Calculated properties

r2SCAN+U+rVV10 gives TlAg2MnBr6 (space group #146) a mean Bader charge (Tl) of 0.71 e, a mean Bader charge (Ag) of 0.60 e, a mean Bader charge (Mn) of 1.36 e and a mean Bader charge (Br) of -0.55 e. DFT (r2SCAN) gives Cu2ZnIn (space group P4/mmm) a states at the Fermi level of 0.17 per eV per atom. DFT (r2SCAN) gives Cm2ReO5 (space group #87) a formation energy of -2.89 eV/atom. r2SCAN+SOC predicts that electrons in Cu2GeO3 (space group Imm2) (remark: The undoped crystal's own electrons and holes change the coefficient by 10 μV/K or more up to 10¹⁹ per cm³ at 300 K, up to 10²⁰ at 600 K and up to 10²⁰ at 900 K, and the second set's often at heavier doping and lower temperature too. Those values hang on the gap, and on giving electrons and holes the same relaxation time. r2SCAN can close a real gap. HSE06 gives these bands a gap of 1.30 eV) has a highest power factor over relaxation time (300 K) of 1.9 ×10¹⁰ W/(m K² s), a highest power factor over relaxation time (600 K) of 5.9 ×10¹⁰ W/(m K² s) and a highest power factor over relaxation time (900 K) of 11 ×10¹⁰ W/(m K² s). DFT (r2SCAN) predicts that La2RuAg (space group #225) has a reflectance (450 nm) of 51 %, a reflectance (550 nm) of 57 %, a reflectance (633 nm) of 56 % and a reflectance (650 nm) of 56 %. r2SCAN-L predicts that tin(II) sulfide (SnS) (space group #11) has a hole mass (harmonic mean over directions) of 0.210 m_e. Experiment gives SnS (orthorhombic, Pnma) a hole mass of 0.95 m_e (density-of-states). HSEsol gives the (10-11) AlB2-type magnesium diboride surface (6.3 Å slab) a theoretical band gap of 0.00 eV. In experiments on bulk MgB2 (P6/mmm), the band gap is 0 eV (a metal, no gap). r2SCAN+rVV10 predicts that GaRhSe3 (space group #11) has a mean Bader basin volume (Ga) of 15.2 Å³, a mean Bader basin volume (Rh) of 15.6 Å³ and a mean Bader basin volume (Se) of 27.6 Å³. r2SCAN shifted to the HSE06 gap gives Ac2CuO4 (space group I4/mmm) a refractive index at long wavelengths of 2.30, an electronic permittivity of 5.30, a refractive index at 589 nm of 2.69, a birefringence at long wavelengths of 0.447, a birefringence at 589 nm of 0.703 and an onset of direct absorption at 1 per μm of 2.15 eV. DFT (r2SCAN) gives LaPaN2Te (space group #107) a bulk over shear modulus of 2.17, a longitudinal sound speed of 4.11 km/s, a transverse sound speed of 2.19 km/s, a mean sound speed of 2.45 km/s, a Debye temperature of 264 K and a minimum lattice thermal conductivity of 0.62 W/(m K). SevenNet-0 (machine-learned potential) predicts that Hf6PtAl2 (space group #189) (under biaxial strain of -3% in the (11-20) plane, other dimensions fixed) has a lowest optical phonon at the zone centre (negative if imaginary) of 47.37 cm⁻¹. DFT (r2SCAN) gives Sr2Ir3AgGe4 (space group #115) a mean Bader charge (Sr) of 1.41 e, a mean Bader charge (Ir) of -1.12 e, a mean Bader charge (Ag) of -0.19 e and a mean Bader charge (Ge) of 0.19 e. r2SCAN+rVV10 gives Ag2HgSI2 (space group #36) an isochoric specific heat at 298 K of 0.206 J/(g K). DFT (r2SCAN) gives LiURuO6 (space group #163) a formation energy of -2.24 eV/atom. hybrid DFT (HSE06) gives Tb7PtI12 (space group #148) (remark: 4f levels left out) a theoretical least direct gap of 0.57 eV and a theoretical band gap with spin-orbit coupling of 0.44 eV. r2SCAN+rVV10 gives RbAuTe (space group #51) (calculated at 300 K) a lattice thermal conductivity of 0.63 W/(m K), an isotopically pure lattice thermal conductivity of 0.63 W/(m K), a lattice thermal conductivity in 100 nm grains of 0.52 W/(m K), a lattice thermal diffusivity of 0.55 mm²/s, an isochoric heat capacity of 1.15 MJ/(m³ K) and a heat capacity weighted anharmonic linewidth percent of frequency of 4.9. r2SCAN+rVV10 predicts that the (2-1-13) Chevrel-phase Mo3Te4 surface has a work function of 5.21 eV. DFT (r2SCAN) predicts that ordered Sn0.5Ge0.5Se2 (space group #112) has a hole mass (harmonic mean over directions) of 0.431 m_e, a shear modulus (Hill average) of 10.70 GPa, a Young's modulus (Hill average) of 27.87 GPa, an elastic constant C11 of 38.03 GPa, an elastic constant C12 of 6.95 GPa and an elastic constant C13 of 23.92 GPa. DFT (r2SCAN) gives the (101) NbPt2Zn surface (space group #123) (terminated by half a layer of Zn, with Pt beneath) an outer atoms move out from slab middle (Zn) of -0.15 Å. DFT (r2SCAN) predicts that BaLa4Au5 (space group #123) has a field gradient Vzz (Ba) of -7.34 ×10²¹ V/m², a field gradient's asymmetry (Ba) of 0.00, a quadrupole coupling size (Ba) of 41.9 MHz and a highest NQR line (Ba) of 20.9 MHz. r2SCAN+U gives Tb2Co(SO4)2(TeO3)2 (space group #2) a site moments without 4f moments (Co) of 2.61 μB. r2SCAN+rVV10 predicts that BaGdCuSeS2 (space group #63) has an energy above hull of 22 meV/atom, a cohesive energy of 5.17 eV/atom and a density of 5.68 g/cm³. DFT (r2SCAN) predicts that Ti6Nb5Pt (space group Immm) has a unscreened plasma energy of free electrons of 4.13 eV, a least unscreened plasma energy over polarisations of 3.65 eV, a lowest plasmon of 10.77 eV, a plasmonic quality −ε1/ε2 at 633 nm of 0.27, a sunlight absorbed by an opaque piece of 33 % and a daylight through a 10 nm film of 21 %. DFT (r2SCAN) gives Sc6Pt5Zn (space group #71) a nearest neighbours (Sc–Pt) of 2.76 Å and a nearest neighbours (Sc–Zn) of 2.87 Å. HSE06+SOC predicts that Sr4AsNTe (space group Cmcm) has a undoped Seebeck coefficient (a, 600 K) of -229 μV/K, a undoped Seebeck coefficient (a, 900 K) of -151 μV/K, a undoped Seebeck coefficient (b, 600 K) of -380 μV/K, a undoped Seebeck coefficient (b, 900 K) of -332 μV/K, a undoped Seebeck coefficient (c, 600 K) of -236 μV/K and a undoped Seebeck coefficient (c, 900 K) of -146 μV/K. DFT (r2SCAN) gives Ruddlesden–Popper Ba3Zr2O7 a formation energy of -3.47 eV/atom. r2SCAN+rVV10 predicts that P63/mmc Mo2GaC(0001) on Fm-3m TiC(100) has a work of separation of 4.30 J/m², a shortest distance across of 2.17 Å and a contact potential of 0.233 eV. r2SCAN+SOC predicts that SrSnOTe (space group #62) has a undoped carriers of each sign (600 K) of 6e+14 per cm³ and a undoped carriers of each sign (900 K) of 6.4e+16 per cm³. DFT (r2SCAN) gives TiRu4Al3 (space group #139) a shear modulus of 114 GPa, a Young's modulus of 291 GPa, a Poisson ratio of 0.28, a density of 8.16 g/cm³, a hydrostatic bulk modulus of 224 GPa and a universal anisotropy index of 0.03. r2SCAN+SOC gives electron transport in cadmium(II) oxide (CdO) (space group #160) (remark: The undoped crystal's own electrons and holes change the coefficient by 10 μV/K or more up to 10¹⁸ per cm³ at 300 K, up to 10¹⁸ at 600 K and up to 10¹⁹ at 900 K, and the second set's often at heavier doping and lower temperature too. Those values hang on the gap, and on giving electrons and holes the same relaxation time. r2SCAN usually makes a gap too narrow. HSE06 gives these bands a gap of 1.05 eV) a highest power factor over relaxation time (300 K) of 0.76 ×10¹⁰ W/(m K² s) and a highest power factor over relaxation time (900 K) of 5.7 ×10¹⁰ W/(m K² s). MVS predicts that a 2D sheet of AgS2 (space group #69) (number of layers: 2) has a surface ionization energy of 5.68 eV. DFT (r2SCAN) gives La5Y3 (space group #65) an elastic constant (C11) of 39.4 GPa, an elastic constant (C12) of 24.0 GPa, an elastic constant (C13) of 24.7 GPa, an elastic constant (C22) of 41.9 GPa, an elastic constant (C23) of 21.3 GPa and an elastic constant (C33) of 44.0 GPa.